Simulation summary

When tetragonal Pd6Au2Ga (P4_2/mnm, tetragonal) is calculated with r2SCAN, the mean ε2 over 800–2500 nm (interband only, no Drude term) is 37.
We ran r2SCAN on orthorhombic Sc6IrIn5 (Immm, orthorhombic) and found that its mean ε2 over 800–2500 nm (interband only, no Drude term) is 33.
We ran r2SCAN on monoclinic Sr2Pd6In (C2/m, monoclinic) and found that its mean ε2 over 800–2500 nm (interband only, no Drude term) is 36.
We ran r2SCAN on tetragonal Mn2RuZnN (P4/mmm, tetragonal) and found that its mean ε2 over 800–2500 nm (interband only, no Drude term) is 23.
When TiWTc (Cmcm) is calculated with r2SCAN, the mean ε2 over 800–2500 nm (interband only, no Drude term) is 26.
When tetragonal Ta2MoCr (P4/mmm, tetragonal) is calculated with r2SCAN, the mean ε2 over 800–2500 nm (interband only, no Drude term) is 39.
When hexagonal Sc3Ru3Ge2As (P-62m, hexagonal) is calculated with r2SCAN, the mean ε2 over 800–2500 nm (interband only, no Drude term) is 13.
When trigonal YMg2Bi2 (P-3m1, trigonal) is calculated with r2SCAN+rVV10, the mean ε2 over 800–2500 nm (interband only, no Drude term) is 7.3.
We ran r2SCAN on hexagonal Y3PdGa3Si2 (P-62m, hexagonal) and found that its mean ε2 over 800–2500 nm (interband only, no Drude term) is 23.
When Ba2InTeO6 (Fm-3m) is calculated with r2SCAN, the mean ε2 over 800–2500 nm (interband only, no Drude term) is 0.60.
We ran r2SCAN on tetragonal SrAl2Sn2 (I4/mmm, tetragonal) and found that its mean ε2 over 800–2500 nm (interband only, no Drude term) is 16.
We ran r2SCAN on orthorhombic SrLa2Rh4As4 (Pmmm, orthorhombic) and found that its mean ε2 over 800–2500 nm (interband only, no Drude term) is 25.
We ran r2SCAN on Y2PdAl8 (P4/mmm) and found that its mean ε2 over 800–2500 nm (interband only, no Drude term) is 22.
When tetragonal V2ZnAl (P4/mmm, tetragonal) is calculated with r2SCAN, the mean ε2 over 800–2500 nm (interband only, no Drude term) is 16.
When orthorhombic La3Ni2Sn3 (Cmcm, orthorhombic) is calculated with r2SCAN, the mean ε2 over 800–2500 nm (interband only, no Drude term) is 26.
When orthorhombic Hf2ZrCo3 (Cmmm, orthorhombic) is calculated with r2SCAN, the mean ε2 over 800–2500 nm (interband only, no Drude term) is 18.